DFT results

HfTiB4 (space group P6/mmm)
functional: DFT-r2SCAN
Eliashberg coupling constant λ: 0.12
Σλ_ν/λ for the three lowest phonon branches (ν = 1–3): 23 %
superconducting transition temperature: 0.00 K
anisotropic superconducting transition temperature: 0.00 K
phonon-enhanced Sommerfeld coefficient: 1.7 mJ/(K² mol of formula units)
N(EF) for both spins: 0.11 per eV per atom

P-3m1 La2O2S(0001) on R-3m RbHoSe2(11-20), fit 4
functional: r²SCAN+rVV10 with HSE06 band edges
remark: 4f levels left out
barrier height for holes going from La2O2S to RbHoSe2: -0.960 eV
barrier height for electrons going from RbHoSe2 to La2O2S: 0.559 eV

Sc-Nb-Ru-Fe compound ScNbRuFe (space group F-43m, #216)
functional: DFT-r2SCAN
minimum optical phonon frequency ω_min at the Γ point (imaginary modes negative): 200.8 cm⁻¹

EuHg (space group R-3m)
functional: DFT-HSE06
remark: doubtful: it includes the strain energy of another functional's geometry
formation energy from the elements: -0.36 eV per atom

Zr-Ir-Pd-Ga compound ZrIrPdGa (space group I-4m2, #119)
functional: DFT-r2SCAN
occupation n_4s per Ga atom: 1.2
gallium 4s band centre (filled states only, Fermi level at zero): -7.41 eV
occupation n_4p per Ga atom: 2.4
gallium 4p band centre (filled states only, Fermi level at zero): -3.76 eV

zirconium tungstate (ZrW2O8) (space group C2/m, #12)
functional: DFT-HSE06
computed Eg (direct): 4.90 eV
computed Eg^SOC: 4.77 eV
computed minimum direct band gap with spin-orbit coupling: 4.84 eV
observed: ZrW2O8 (P213): band gap = 4.0 eV (powder)

AgZnAlTe3 (space group Cm)
functional: DFT-HSE06
computed minimum vertical band gap: 1.540 eV

lanthanum copper americium oxide (La3Cu2AmO8) (space group P4mm, #99)
functional: r²SCAN+U
occupation n_5d per La atom: 1.2
lanthanum 5d band centre (filled states only, Fermi level at zero): -3.44 eV
occupation n_4f per La atom: 0.2
lanthanum 4f band centre (filled states only, Fermi level at zero): -2.44 eV
occupation n_3d per Cu atom: 9.4
copper 3d band centre (filled states only, Fermi level at zero): -4.33 eV